Computed values

We ran GW (G0W0 from r²SCAN) on Ca3CdO4 [Pmmm] and found that its computed smallest direct gap is 4.457 eV and its median energy of the optical transitions is 10.33 eV.
When C18H32CuN2O8P2 [P-1] is calculated with r²SCAN+rVV10, the site moments (N) is 0.05 μB and the site moments (Cu) is 0.70 μB.
We ran DFT (r2SCAN) on largely disordered Mo3Ca on top of a-Al2O3, with 7 interfacial O atoms per nm² (remark: a learned potential made the glass; this method failed its lab check) and found that its effective work function is 3.394 eV.
When the Al-O pair (Al_La–O_i) in hexagonal La2O3 [P-3m1] is calculated with DFT (r2SCAN), the binding energy (positive if they attract) (Al_La(+1) + O_i(0) → Al_La–O_i(+1)) is 0.46 eV, the binding energy (positive if they attract) (Al_La(0) + O_i(0) → Al_La–O_i(0)) is 0.12 eV and the binding energy (positive if they attract) (Al_La(0) + O_i(-2) → Al_La–O_i(-2)) is 0.56 eV.
We ran DFT (r2SCAN) on YCoAl2 [Cmcm] and found that its mean Bader charge (Y) is 1.59 e, its mean Bader charge (Co) is -3.31 e and its mean Bader charge (Al) is 0.86 e.
We ran DFT (r2SCAN) on BaPd2In3 [Cmcm] and found that its width of the hyperbolic range of photon energy is 0.00 eV, its chroma C* is 4, its lightness L* is 78, its redness a* is 0.00, its yellowness b* is 4 and its least plasma energy over polarisations is 3.43 eV.
When Sn3Ge5 [Amm2] is calculated with DFT (r2SCAN), the formation energy is 0.07 eV per atom.
We ran PBEsol+DMFT at 600 K with J = 0.2 eV and a fixed double counting on ordered Hf0.25Ti0.75 [R-3m] (j: 0.2, double counting: fixed, bands: pbesol, kelvin: 600) and found that its magnetic ions' share of the states at the poorer edge of the gap by DMFT, taken as 0 if there is no gap or a wide band sets it is 0.00 %.
We ran hybrid DFT (HSE06) on BiMnGaO5 [Pbam] and found that its sizes of the largest moments within atomic spheres (Mn) is 2.62 μB.
We ran r²SCAN+rVV10 with HSE06 band edges on a tetragonal ZrH2 (101) contact to rhombohedral GeTe (11-20) (remark: this method failed a lab check: a barrier's change between two metals on one substrate) and found that its electron barrier is 0.70 eV.
When Sm5DyN6 [C2/m] is calculated with DFT (r2SCAN), the mean electron effective mass is 0.15 electron masses.
We ran r²SCAN with spin–orbit coupling on CsMnI3 [P63/mmc] and found that its magnetic anisotropy constant is 0.20 MJ/m³ and its magnetic anisotropy energy is 0.25 meV per magnetic atom.
When HfZrSbAs [P63mc] is calculated with DFT (r2SCAN), the states at Fermi level with spin-orbit coupling is 0.25 per eV per atom.
We ran DFT (r2SCAN) on Au5ZnGa [Cmcm] and found that its field gradient Vzz (Zn) is 5.06 ×10²¹ V/m², its field gradient's asymmetry (Zn) is 0.41, its quadrupole coupling size (Zn) is 14.9 MHz, its highest NQR line (Zn) is 4.34 MHz, its field gradient Vzz (Ga) is -8.17 ×10²¹ V/m² and its field gradient's asymmetry (Ga) is 0.01.
When LiTlSm2S4 [Cmcm] is calculated with r²SCAN+rVV10, the nearest neighbours (Li–S) is 2.36 Å, the nearest neighbours (Sm–S) is 2.77 Å and the nearest neighbours (Tl–S) is 3.15 Å.
When SrAu3Si [I4mm] is calculated with DFT (r2SCAN), the mean Bader charge (Sr) is 1.49 e, the mean Bader charge (Au) is -0.78 e and the mean Bader charge (Si) is 0.85 e.
We ran r²SCAN+rVV10 shifted to the HSE06 gap on Cs3Ca2I7 [I4/mmm] and found that its refractive index at long wavelengths is 1.81, its electronic permittivity is 3.26, its refractive index at 589 nm is 1.85, its birefringence at long wavelengths is 0.005, its birefringence at 589 nm is 0.006 and its Abbe number is 25.
When Pd3Cu2In [Cmmm] is calculated with DFT (r2SCAN), the states at the Fermi level is 0.26 per eV per atom.
We ran r²SCAN+rVV10 with HSE06 band edges on a vanadium substitutional on Ga in AgGaSiSe4 [I-4] and found that its emission width at 300 K (hole capture at charge -1) is 0.33 eV.
When Ba2SrMg2In2 [R-3m] is calculated with DFT (r2SCAN), the elastic constant (C11) is 55.2 GPa, the elastic constant (C12) is 10.9 GPa, the elastic constant (C13) is 7.9 GPa, the elastic constant (C33) is 12.2 GPa, the elastic constant (C44) is 17.7 GPa and the elastic constant (C14) is -1.0 GPa.
We ran r²SCAN+rVV10 on NiPt2Se6 [C2/m] (for T = 300 K) and found that its median free path (heat carriers) is 130 nm, its median speed (heat carriers) is 2.4 km/s and its median lifetime (heat carriers) is 44 ps.
We ran hybrid DFT (HSE06) on TlDyCdCl6 [P-31c] (remark: 4f levels left out) and found that its computed band gap is 4.67 eV.
We ran DFT (r2SCAN) on Ca2ZnHfS5 [Cmc21] and found that its shear modulus is 29.9 GPa, its Young's modulus is 73.9 GPa, its Poisson ratio is 0.24, its density is 4.18 g/cm³, its hydrostatic bulk modulus is 43.1 GPa and its universal anisotropy index is 0.81.
When electrons in the conduction band of NaBaP [P-62m] is calculated with HSE06 with spin–orbit coupling, the Seebeck coefficient at 300 K (doping 1e+18 per cm³) is -373 μV/K, the Seebeck coefficient at 300 K (doping 1e+19 per cm³) is -188 μV/K and the Seebeck coefficient at 300 K (doping 1e+20 per cm³) is -65 μV/K.